Simulation summary

Crystal & Symmetry & Method & Result \\
\hline
Ca2InBi3 & C2/c & r²SCAN+rVV10 & ρλ product along the least favorable axis 42.8 ×10⁻¹⁶ Ω m² \\
ScTa4Fe5 & P4/mmm & r2SCAN & d ln μ/d ln V of the magnetic moment μ 2.26; bulk modulus 173 GPa \\
NaBaBO3 & C2/m & rev-vdW-DF2 & calculated density 4.50 g cm⁻³; decomposition energy (negative if stable) -34 meV atom⁻¹ \\
BaAg2GaF8 & P-1 & r2SCAN & energy above the convex hull 77 meV atom⁻¹; E_coh 3.98 eV atom⁻¹; calculated density 5.30 g cm⁻³ \\